| Compound | Space group | Theory | Result | measured |
|---|---|---|---|---|
| FeAl3 | No. 63 | r2SCAN | energy above hull 28 meV/atom; cohesive energy 4.06 eV/atom; states at Fermi level 0.34 per eV per atom; unenhanced Sommerfeld coefficient 3.16 mJ/(mol K²); density 4.04 g/cm³ | FeAl3 (C2/m): density 3.896 g/cm³ |
| Ni8RuPt2 | No. 2 | r2SCAN | energy above hull 49 meV/atom; cohesive energy 5.00 eV/atom; states at Fermi level 0.99 per eV per atom; unenhanced Sommerfeld coefficient 25.6 mJ/(mol K²); density 12.22 g/cm³; formation energy with spin-orbit coupling -0.015 eV/atom | - |
| Ca2MgZn3Ge4 | P-4m2 | r2SCAN | energy above hull 28 meV/atom; cohesive energy 2.99 eV/atom; states at Fermi level 0.20 per eV per atom; unenhanced Sommerfeld coefficient 4.8 mJ/(mol K²); density 4.95 g/cm³ | - |
| Pd2PtSn | No. 123 | r2SCAN | energy above hull 0.0 meV/atom; cohesive energy 4.77 eV/atom; states at Fermi level 0.20 per eV per atom; unenhanced Sommerfeld coefficient 1.84 mJ/(mol K²); density 13.58 g/cm³; formation energy with spin-orbit coupling -0.461 eV/atom | - |
| YScInAl | No. 216 | r2SCAN | energy above hull 95 meV/atom; cohesive energy 4.00 eV/atom; states at Fermi level 0.45 per eV per atom; unenhanced Sommerfeld coefficient 4.28 mJ/(mol K²); density 5.00 g/cm³ | - |
| Ca3Pa2PuAs6 | No. 12 | r2SCAN+rVV10 | energy above hull 15 meV/atom; cohesive energy 4.93 eV/atom; states at Fermi level 0.57 per eV per atom; unenhanced Sommerfeld coefficient 16.2 mJ/(mol K²); density 6.87 g/cm³; formation energy with spin-orbit coupling -1.411 eV/atom | - |
| TiPtIn | P-62m | r2SCAN | energy above hull 57 meV/atom; cohesive energy 4.94 eV/atom; states at Fermi level 0.21 per eV per atom; unenhanced Sommerfeld coefficient 1.44 mJ/(mol K²); density 11.26 g/cm³; formation energy with spin-orbit coupling -0.680 eV/atom | - |
| Mn3Co2 | No. 166 | r2SCAN | energy above hull 85 meV/atom; cohesive energy 3.95 eV/atom; states at Fermi level 0.71 per eV per atom; unenhanced Sommerfeld coefficient 8.30 mJ/(mol K²); density 7.61 g/cm³ | - |
| Zr2Co2Al | No. 127 | r2SCAN | energy above hull 81 meV/atom; cohesive energy 5.25 eV/atom; states at Fermi level 0.79 per eV per atom; unenhanced Sommerfeld coefficient 9.30 mJ/(mol K²); density 6.62 g/cm³ | - |
| Ba4Zn2Si21 | No. 40 | r2SCAN | energy above hull 5 meV/atom; cohesive energy 4.26 eV/atom; states at Fermi level 0.46 per eV per atom; unenhanced Sommerfeld coefficient 28.9 mJ/(mol K²); density 3.75 g/cm³ | - |
| Ni4Rh | No. 139 | r2SCAN | energy above hull 30 meV/atom; cohesive energy 4.78 eV/atom; states at Fermi level 1.11 per eV per atom; unenhanced Sommerfeld coefficient 13.10 mJ/(mol K²); density 9.90 g/cm³ | - |
| Ti3SnC | Cmcm | r2SCAN | energy above hull 0.0 meV/atom; cohesive energy 5.69 eV/atom; states at Fermi level 0.54 per eV per atom; unenhanced Sommerfeld coefficient 6.35 mJ/(mol K²); density 5.91 g/cm³; formation energy with spin-orbit coupling -0.709 eV/atom | - |
| SrRu4P12 | Im-3 | r2SCAN | energy above hull 15 meV/atom; cohesive energy 4.66 eV/atom; states at Fermi level 0.21 per eV per atom; unenhanced Sommerfeld coefficient 8.3 mJ/(mol K²); density 5.42 g/cm³ | - |
| La2Au6Si3 | No. 189 | r2SCAN | energy above hull 0.0 meV/atom; cohesive energy 4.50 eV/atom; states at Fermi level 0.41 per eV per atom; unenhanced Sommerfeld coefficient 10.6 mJ/(mol K²); density 11.33 g/cm³; formation energy with spin-orbit coupling -0.667 eV/atom | - |
| Ni3PdZn4 | No. 166 | r2SCAN | energy above hull 38 meV/atom; cohesive energy 3.29 eV/atom; states at Fermi level 0.50 per eV per atom; unenhanced Sommerfeld coefficient 9.44 mJ/(mol K²); density 9.24 g/cm³ | - |
| La2Rh3CuAs4 | No. 115 | r2SCAN | energy above hull 26 meV/atom; cohesive energy 4.94 eV/atom; states at Fermi level 0.42 per eV per atom; unenhanced Sommerfeld coefficient 10.0 mJ/(mol K²); density 8.46 g/cm³ | - |
| V3PtN | No. 12 | r2SCAN | energy above hull 91 meV/atom; cohesive energy 5.74 eV/atom; states at Fermi level 0.76 per eV per atom; unenhanced Sommerfeld coefficient 8.90 mJ/(mol K²); density 10.06 g/cm³; formation energy with spin-orbit coupling -0.839 eV/atom | - |
| Sr2AuIn | No. 123 | r2SCAN | energy above hull 58 meV/atom; cohesive energy 2.99 eV/atom; states at Fermi level 0.66 per eV per atom; unenhanced Sommerfeld coefficient 6.20 mJ/(mol K²); density 6.63 g/cm³; formation energy with spin-orbit coupling -0.634 eV/atom | - |
| BaPt2Sb2 | No. 12 | r2SCAN+rVV10 | energy above hull 41 meV/atom; cohesive energy 4.87 eV/atom; states at Fermi level 0.49 per eV per atom; unenhanced Sommerfeld coefficient 5.80 mJ/(mol K²); density 10.19 g/cm³; formation energy with spin-orbit coupling -0.823 eV/atom | BaPt2Sb2 (monoclinic variant of CaBe2Ge2 type, C2/m): Sommerfeld coefficient 8.6 mJ/(mol K²) (polycrystal) |
| Rh2PdZn4 | I4/mmm | r2SCAN | energy above hull 32 meV/atom; cohesive energy 3.45 eV/atom; states at Fermi level 0.15 per eV per atom; unenhanced Sommerfeld coefficient 2.38 mJ/(mol K²); density 9.16 g/cm³ | - |
| Fe2MoAl | No. 225 | r2SCAN | energy above hull 99 meV/atom; cohesive energy 4.75 eV/atom; states at Fermi level 0.54 per eV per atom; unenhanced Sommerfeld coefficient 5.08 mJ/(mol K²); density 7.51 g/cm³ | - |
| La5NiZn2 | No. 55 | r2SCAN | energy above hull 30 meV/atom; cohesive energy 3.63 eV/atom; states at Fermi level 0.78 per eV per atom; unenhanced Sommerfeld coefficient 14.72 mJ/(mol K²); density 6.34 g/cm³ | - |
| La8CoPdPt2 | P2/m | r2SCAN | energy above hull 102 meV/atom; cohesive energy 4.83 eV/atom; states at Fermi level 0.72 per eV per atom; unenhanced Sommerfeld coefficient 20.4 mJ/(mol K²); density 7.17 g/cm³; formation energy with spin-orbit coupling -0.519 eV/atom | - |
| ordered La3PSe0.5S1.5 | No. 12 | r2SCAN+rVV10 | energy above hull 8 meV/atom; cohesive energy 5.96 eV/atom; states at Fermi level 0.40 per eV per atom; unenhanced Sommerfeld coefficient 5.58 mJ/(mol K²); density 5.59 g/cm³ | - |
| ScCu8Au3 | No. 156 | r2SCAN | energy above hull 80 meV/atom; cohesive energy 3.94 eV/atom; states at Fermi level 0.34 per eV per atom; unenhanced Sommerfeld coefficient 9.5 mJ/(mol K²); density 11.64 g/cm³; formation energy with spin-orbit coupling -0.159 eV/atom | - |
| PrRh4B4 | No. 137 | r2SCAN | energy above hull 60 meV/atom; states at Fermi level 0.52 per eV per atom; unenhanced Sommerfeld coefficient 10.98 mJ/(mol K²); density 9.18 g/cm³ | - |
| La3ScAu2 | No. 72 | r2SCAN | energy above hull 51 meV/atom; cohesive energy 4.39 eV/atom; states at Fermi level 1.02 per eV per atom; unenhanced Sommerfeld coefficient 14.40 mJ/(mol K²); density 7.97 g/cm³; formation energy with spin-orbit coupling -0.641 eV/atom | - |
| Zr4IrPd | No. 124 | r2SCAN | energy above hull 22 meV/atom; cohesive energy 6.27 eV/atom; states at Fermi level 1.04 per eV per atom; unenhanced Sommerfeld coefficient 14.76 mJ/(mol K²); density 9.08 g/cm³; formation energy with spin-orbit coupling -0.607 eV/atom | - |
| La2Ru2I | P63/mmc | r2SCAN+rVV10 | energy above hull 1 meV/atom; cohesive energy 5.35 eV/atom; states at Fermi level 0.31 per eV per atom; unenhanced Sommerfeld coefficient 3.70 mJ/(mol K²); density 7.05 g/cm³; formation energy with spin-orbit coupling -0.685 eV/atom | - |
| Sc6PSe3S2 | C2/m | r2SCAN | energy above hull 20 meV/atom; cohesive energy 5.37 eV/atom; states at Fermi level 0.44 per eV per atom; unenhanced Sommerfeld coefficient 12.5 mJ/(mol K²); density 4.32 g/cm³ | - |
| PdAlTe4 | No. 12 | r2SCAN+rVV10 | energy above hull 59 meV/atom; cohesive energy 3.37 eV/atom; states at Fermi level 0.42 per eV per atom; unenhanced Sommerfeld coefficient 6.00 mJ/(mol K²); density 6.90 g/cm³; formation energy with spin-orbit coupling -0.338 eV/atom | - |
| Co3NiAlGe3 | No. 146 | r2SCAN | energy above hull 65 meV/atom; cohesive energy 4.45 eV/atom; states at Fermi level 0.16 per eV per atom; unenhanced Sommerfeld coefficient 2.96 mJ/(mol K²); density 8.33 g/cm³ | - |